{"formula": "HfGe2SiO8", "sg": "C2", "xc": "PET-OMat-S (machine-learned potential)", "unit cell volume [Å³]": 430.2, "number of atoms in the cell": 24}
{"formula": "cadmium zinc telluride (CdZn2Te3)", "sg": "P3m1", "xc": "PBE", "unit cell volume [Å³]": 190.1, "number of formula units Z": 1}
{"formula": "AgGaO2", "sg": "Pna21", "xc": "PET-MAD-S 1.6 (machine-learned potential)", "unit cell volume (16 atoms) [Å³]": 217.3, "volume per atom [Å³]": 13.58}
{"formula": "NiFe intermetallic", "sg": "P-6m2", "xc": "rev-vdW-DF2", "unit cell volume (Z = 1) [Å³]": 21.95}
{"formula": "In4Te2SeS", "sg": "P3m1", "xc": "SevenNet-0+D3(BJ) (machine-learned potential)", "unit cell volume (8 atoms) [Å³]": 252.8}
{"formula": "barium manganese nitride (BaMn2N2)", "sg": "Pnma", "xc": "r2SCAN", "unit cell volume [Å³]": 306.0, "number of atoms in the cell": 20}
{"formula": "Y2Zn4AlGa3", "sg": "C222", "xc": "r2SCAN+SOC", "unit cell volume (20 atoms) [Å³]": 358.7}
{"formula": "magnesium zinc oxide (Mg2ZnO3)", "sg": "C2/m", "xc": "SevenNet-0 (machine-learned potential)", "unit cell volume (Z = 4) [Å³]": 235.4}
{"formula": "ZnGeO2", "sg": "Pnma", "xc": "rev-vdW-DF2", "unit cell volume [Å³]": 255.8, "number of atoms in the cell": 16}
{"formula": "B2PAs", "sg": "P-4m2", "xc": "HSE06", "unit cell volume (Z = 1) [Å³]": 50.15}
{"formula": "Ba2TiMnSb4", "sg": "I-4m2", "xc": "PET-OMat-S (machine-learned potential)", "unit cell volume (16 atoms) [Å³]": 495.3}
{"formula": "tantalum molybdenum selenide (TaMoSe4)", "sg": "P-6m2", "xc": "LDA", "unit cell volume [Å³]": 122.6, "number of formula units Z": 1}
{"formula": "Cr5Al intermetallic", "sg": "P4/mmm", "xc": "PET-OMat-S (machine-learned potential)", "unit cell volume (Z = 1) [Å³]": 74.96}
{"formula": "barium gold germanide (Ba2Au7Ge)", "sg": "P-4m2", "xc": "r2SCAN", "unit cell volume [Å³]": 244.3, "number of formula units Z": 1}
{"formula": "FeGa intermetallic", "sg": "Pm-3m", "xc": "PBEsol", "unit cell volume (Z = 1) [Å³]": 23.26, "volume per atom [Å³]": 11.63}
{"formula": "Ni5Ga6 intermetallic", "sg": "P-3m1", "xc": "r2SCAN", "unit cell volume [Å³]": 139.7, "number of formula units Z": 1}
{"formula": "indium metaphosphate", "sg": "Cc", "xc": "SevenNet-0 (machine-learned potential)", "unit cell volume (Z = 4) [Å³]": 723.4}
{"formula": "La2Rh3Al5 intermetallic", "sg": "Ibam", "xc": "r2SCAN", "unit cell volume [Å³]": 765.6, "number of atoms in the cell": 40, "volume per atom [Å³]": 19.14}
{"formula": "RuPtRh2Al8 intermetallic", "sg": "C2/m", "xc": "PBE", "unit cell volume [Å³]": 413.4, "number of formula units Z": 2}
{"formula": "Ta2W3V4 intermetallic", "sg": "P-3m1", "xc": "MACE-MPA-0 (machine-learned potential)", "unit cell volume (9 atoms) [Å³]": 138.5, "volume per atom [Å³]": 15.39}
{"formula": "cadmium nickel telluride (CdNiTe2)", "sg": "Cm", "xc": "PBE", "unit cell volume (Z = 2) [Å³]": 236.0, "volume per atom [Å³]": 29.50}
{"formula": "Ti2FeNi9 intermetallic", "sg": "P4/mmm", "xc": "EAM (force field)", "unit cell volume [Å³]": 141.7, "number of atoms in the cell": 12}
{"formula": "AlB4N5", "sg": "Imm2", "xc": "PET-OMat-S+D3(BJ) (machine-learned potential)", "unit cell volume (Z = 2) [Å³]": 133.5, "volume per atom [Å³]": 6.677}
{"formula": "SrAu2Si2", "sg": "I4/mmm", "xc": "PBEsol", "unit cell volume (10 atoms) [Å³]": 193.8}